Calculated properties

tetragonal LaOF(001)/fcc Pt(100) by r²SCAN+rVV10 (remark: an idealized interface; this method failed its lab check) -> inverse interfacial capacitance density in the static limit 0.2 m²/F, relaxed-ion interfacial contribution to the equivalent oxide thickness 0.1 Å
fluorite CaF$_{2}$(110)/fcc Rh(110) by r²SCAN+rVV10 (remark: an idealized interface; this method failed its lab check) -> inverse interfacial capacitance density in the static limit 0.7 m²/F, relaxed-ion interfacial contribution to the equivalent oxide thickness 0.2 Å